DFT results

| compound | symmetry | system | method | remark | result |
|---|---|---|---|---|---|
| Co2 Mo2 Ni3 Si8 | No. 160 | Ge_{Si} (site 6 of 8), 1-in-24 replacement | r²SCAN+SOC | doubtful: it includes the strain energy of another functional's geometry | energy of substitution 0.32 eV |
| BaNi5 | P6/mmm | - | r2SCAN | - | mean Ba Bader volume 21.4 Å³; mean Ni Bader volume 13.6 Å³ |
| As8 Cd2 Mg1 Si4 Zn1 | No. 81 | - | HSE06 | - | ΔEf -0.25 eV/atom |
| Co(0001) [P6_3/mmc] grown on InN(0001)A [P6_3mc] | - | - | r²SCAN+rVV10 | this method failed a lab check: work of separation | ideal work of separation 3.06 J m-2 |
| N8 O6 P6 Sr3 | No. 147 | Er_{Sr}, Wyckoff position 1a (0, 0, 0) | r²SCAN with HSE06 band edges | 4f levels left out | transition level ε(+/−) measured from the VBM 3.50 eV; transition level ε(+/−) measured down from the CBM 2.51 eV; transition level ε(−/3−) measured from the VBM 3.97 eV |
| Hf1 P2 S8 | No. 118 | - | r²SCAN+rVV10 | - | E above hull 3 meV per atom; cohesive energy 4.14 eV/atom; theoretical density 2.99 g/cm^3; E_form (SOC) -0.651 eV/atom |
| LaInO3/SrHfO3 heterojunction grown on SrHfO3(001) | - | - | a dielectric-dependent hybrid+SOC | - | valence band offset of LaInO3 with respect to SrHfO3 0.635 eV; calculated band gap Eg of LaInO3 4.844 eV; calculated band gap Eg of SrHfO3 6.437 eV |
| Br6 Ca1 Cs1 Tb1 | No. 163 | - | r²SCAN+rVV10 shifted to the HSE06 gap | 4f levels left out | photon energy at which the direct absorption coefficient reaches 1 μm⁻¹ 5.96 eV; calculated absorption onset relative to the band gap 0.02 eV; photon energy at which the direct absorption coefficient reaches 10 μm⁻¹ 6.03 eV; α_direct at λ = 589 nm 0.00 per μm; ideal solar cell efficiency η (thickness L = 0.5 μm, direct absorption) 0.0 % |
| Fe1 Rh2 | No. 141 | - | r2SCAN | - | iron 3d occupation number per atom 6.4; band center ε_3d − EF of occupied Fe states -3.54 eV; rhodium 4d occupation number per atom 8.3; band center ε_4d − EF of occupied Rh states -2.89 eV |
| Co1 Cr1 Ni3 | No. 11 | - | r2SCAN | - | net magnetization 0.64 Bohr magnetons per atom |
| MoTeSe | P21/c | - | rev-vdW-DF2 | - | interlayer sliding barrier 0.70 meV/Å²; interlayer sliding barrier (at the harder gap if there are two) 0.70 meV/Å² |
| Ag5 Ga1 Pd6 | No. 71 | - | r2SCAN | - | absorption cross section per unit volume of a small sphere in water from 400 to 700 nm 22 μm²/μm³; absorption cross section per unit volume of a small sphere in water from 700 to 1350 nm 5.4 μm²/μm³ |
| (110)-oriented Ba1 K1 Sb1 surface | No. 216 | - | r2SCAN | - | surface energy per unit area 0.37 J m-2 |
| Na2UO4 | Pbam | - | r2SCAN | - | hole effective mass along b 2.5 m0; c-axis hole effective mass 4.1 m0; effective hole mass parallel to a 5.0 m0 |
| Ga4 Hg1 Sb4 Te1 | No. 160 | uniaxial [11-20] strain of -2% | PBEsol | - | lowest ω_opt(Γ) (< 0 if imaginary) 20.19 cm-1 |
| Zr3ON | R-3 | (10-10) surface, ending in Zr3ON over Zr3ON | r2SCAN | - | surface energy per unit area 2.07 J m-2 |
| GeP2 | Pa-3 | - | PET-OMat-S (machine-learned potential) | - | ΔEf 0.06 eV/atom |
| N1 Ta3 Zr3 | No. 227 | - | G0W0 from r²SCAN | - | G0W0 quasiparticle lifetime of electrons 2 eV above the Fermi level 6.3 fs; G₀W₀ IMFP for 2 eV electrons 1.1 nm; G₀W₀ IMFP for 5 eV electrons 0.4 nm; inelastic lifetime τ of 2 eV holes in the G0W0 approximation 2.8 fs; inelastic mean free path (IMFP) of 2 eV holes from G₀W₀ 0.5 nm |
| Ag1 P2 S6 Y1 | No. 163 | electron transport | HSE06+SOC | - | Seebeck coefficient S at T = 900 K and doping concentration 1e+18 cm⁻³ -742 μV/K; Seebeck coefficient S at T = 900 K and doping concentration 1e+19 cm⁻³ -543 μV/K; Seebeck coefficient S at T = 900 K and doping concentration 1e+20 cm⁻³ -345 μV/K; Seebeck coefficient S at T = 900 K and doping concentration 1e+21 cm⁻³ -144 μV/K |
| amorphous zirconium-oxygen (33.3 at.% Zr and 66.7 at.% O) | - | V_{O}, arithmetic mean over sites | HSE06 | this method failed its lab check; a learned potential made the glass; only 5 of 12 sites gave a value | effective on-site correlation energy U at charge -1 0.25 eV |
| Al7 P1 Y12 | No. 140 | - | r2SCAN | - | P-site Vzz 0.80 ×10²¹ V/m²; P-site field-gradient asymmetry parameter 0.00 |
| C2 Cu1 N2 Se2 | No. 12 | pressurized to 0.5 GPa | r²SCAN+D3(BJ) | doubtful | net magnetization 0.09 Bohr magnetons per atom |
| SrHfO3(010) [Pnma] grown on SrSnO3(010) [Pnma] | - | - | r²SCAN+rVV10 | - | ideal work of separation 3.17 J m-2; shortest distance across the interface 2.05 Å; interface dipole barrier -1.91 eV |
| Hg3 La2 Mg1 | No. 123 | - | PBEsol | - | K0 54 GPa |